First-principles data

We ran DFT-r2SCAN on trigonal Pd<sub>2</sub>Ga<sub>2</sub>Al (P-3m1) and found that its unit cell volume is 80.10 Å³ and its number of atoms in the cell is 5.
When hexagonal CsCl<sub>3</sub> (P6<sub>3</sub>/mmc) is calculated with HSE06+D3, the unit cell volume (Z = 2) is 237.2 Å³.
We ran DFT-PBEsol on InGa3Sb4 (P-43m) and found that its unit cell volume is 240.6 Å³, its number of formula units Z is 1 and its volume per atom is 30.07 Å³.
When tetragonal RuPd (P4/mmm) is calculated with DFT-PBE, the unit cell volume is 28.83 Å³, the number of atoms in the cell is 2 and the volume per atom is 14.42 Å³.
We ran DFT-PBEsol on monoclinic Rb<sub>2</sub>PbSn<sub>2</sub>Se<sub>4</sub> (C2/m) and found that its unit cell volume is 569.4 Å³ and its number of atoms in the cell is 18.
When monoclinic NiCu<sub>5</sub> (C2/m) is calculated with DFT-r2SCAN, the unit cell volume is 134.6 Å³ and the number of formula units Z is 2.
We ran DFT-HSE06 on triclinic Ta<sub>2</sub>W<sub>2</sub>Ru (P-1) and found that its unit cell volume (5 atoms) is 80.48 Å³ and its volume per atom is 16.10 Å³.
We ran PBE+D3(BJ) on 3R-MoSSe and found that its unit cell volume (hexagonal axes, Z = 3) is 165.5 Å³.
We ran SevenNet-l3i5 (machine-learned potential) on orthorhombic PbAl<sub>2</sub>HfO<sub>6</sub> (Imm2) and found that its unit cell volume (Z = 2) is 215.3 Å³ and its volume per atom is 10.76 Å³.
When trigonal AlGe<sub>2</sub>Si<sub>2</sub>As (P3m1) is calculated with DFT-r2SCAN, the unit cell volume is 393.7 Å³, the number of atoms in the cell is 18 and the volume per atom is 21.87 Å³.
We ran DFT-r2SCAN on rhombohedral Y<sub>2</sub>Au<sub>3</sub>Zn (R-3m) and found that its unit cell volume (hexagonal axes) is 365.5 Å³ and its number of formula units Z is 3.
When IrO2 (P42/mnm) is calculated with HISS, the unit cell volume is 61.91 Å³ and the number of formula units Z is 2.